DFT results

r2SCAN meta-GGA predicts that FeRhIr3B3 in Pmmm has an energy above hull of 20 meV/atom, a cohesive energy of 6.53 eV/atom, a states at Fermi level of 0.33 per eV per atom, an unenhanced Sommerfeld coefficient of 6.32 mJ/(mol K²), a density of 14.07 g/cm³ and a formation energy with spin-orbit coupling of -0.257 eV/atom.
r2SCAN meta-GGA gives tetragonal ScRhCu2 in P4/mmm an energy above hull of 60 meV/atom, a cohesive energy of 4.79 eV/atom, a states at Fermi level of 0.17 per eV per atom, an unenhanced Sommerfeld coefficient of 1.60 mJ/(mol K²) and a density of 8.19 g/cm³.
r2SCAN meta-GGA predicts that cubic Au2PdSn in F-43m has an energy above hull of 103 meV/atom, a cohesive energy of 3.70 eV/atom, a states at Fermi level of 0.39 per eV per atom, an unenhanced Sommerfeld coefficient of 3.68 mJ/(mol K²), a density of 14.3 g/cm³ and a formation energy with spin-orbit coupling of -0.143 eV/atom.
r2SCAN meta-GGA gives monoclinic GaSn2 in C2/m an energy above hull of 214 meV/atom, a cohesive energy of 2.91 eV/atom, a states at Fermi level of 0.49 per eV per atom, an unenhanced Sommerfeld coefficient of 3.45 mJ/(mol K²), a density of 6.87 g/cm³ and a formation energy with spin-orbit coupling of 0.218 eV/atom.
r2SCAN meta-GGA predicts that hexagonal LaPt3Zn2 in P6/mmm has an energy above hull of 0.0 meV/atom, a cohesive energy of 4.91 eV/atom, a states at Fermi level of 0.39 per eV per atom, an unenhanced Sommerfeld coefficient of 5.52 mJ/(mol K²), a density of 13.17 g/cm³ and a formation energy with spin-orbit coupling of -0.907 eV/atom.
r2SCAN meta-GGA predicts that tetragonal BaCaZn in I4mm has an energy above hull of 31 meV/atom, a cohesive energy of 2.00 eV/atom, a states at Fermi level of 0.70 per eV per atom, an unenhanced Sommerfeld coefficient of 4.92 mJ/(mol K²) and a density of 3.68 g/cm³.
r²SCAN+rVV10 gives rhombohedral HgTl2S in R3m an energy above hull of 46 meV/atom, a cohesive energy of 2.40 eV/atom, a states at Fermi level of 0.10 per eV per atom, an unenhanced Sommerfeld coefficient of 0.92 mJ/(mol K²), a density of 8.98 g/cm³ and a formation energy with spin-orbit coupling of -0.203 eV/atom.
r2SCAN meta-GGA gives orthorhombic KHg6 in Pnma an energy above hull of 0.0 meV/atom, a cohesive energy of 0.69 eV/atom, a states at Fermi level of 0.28 per eV per atom, an unenhanced Sommerfeld coefficient of 4.69 mJ/(mol K²), a density of 10.28 g/cm³ and a formation energy with spin-orbit coupling of -0.177 eV/atom.